Calculated properties

YTiAl<sub>4</sub> in F-43m; r2SCAN meta-GGA; shear modulus 69.5 GPa; Young's modulus 168 GPa; Poisson ratio 0.21; density 3.73 g/cm³; hydrostatic bulk modulus 96.5 GPa; universal anisotropy index 0.04